[HSE06] monoclinic HgTe3Zn2 (Cc, No. 9), Sm-for-Hg substitution (remark: 4f levels left out): charge-state transition level (+/0) referenced to the VBM = 1.44 eV, charge-state transition level (+/0) under the CBM = 0.00 eV
[r²SCAN] rhombohedral Al3La2Mg (R-3m, No. 166): second-order elastic constant C11 = 115 GPa, second-order elastic constant C12 = 32.4 GPa, second-order elastic constant C13 = 32.4 GPa, second-order elastic constant C33 = 124 GPa, second-order elastic constant C44 = 44.3 GPa, second-order elastic constant C14 = -1.5 GPa